Calculated properties

When MgHgSe2 [No. 115] is calculated with B3LYP+SOC, the conventional cell volume is 115.6 Å³ and the number of formula units Z is 1.
We ran DFT-PBEsol on AgLiCl2 [No. 166] and found that its conventional cell volume (hexagonal axes, 12 atoms) is 221.8 Å³.
We ran DFT-r2SCAN on BeHfSi [No. 194] and found that its conventional cell volume is 84.04 Å³, its number of formula units Z is 2 and its volume per atom is 14.01 Å³.
When ordered Sr0.5Ca0.5NiH3 [No. 225] is calculated with DFT-r2SCAN, the conventional cell volume is 366.4 Å³ and the number of atoms in the cell is 40.
When CaY3Pt4Zn2 [No. 5] is calculated with PET-OMAD-S (machine-learned potential), the conventional cell volume is 401.3 Å³ and the number of atoms in the cell is 20.
We ran DFT-PBEsol on Au3SbSe4 [P-43m] and found that its conventional cell volume is 177.0 Å³, its number of formula units Z is 1 and its volume per atom is 22.12 Å³.
We ran DFT-PBEsol on indium orthovanadate (InVO4) [No. 216] and found that its conventional cell volume (Z = 4) is 630.5 Å³.
When ZrTaGa [No. 129] is calculated with DFT-PBEsol, the conventional cell volume (Z = 2) is 111.0 Å³.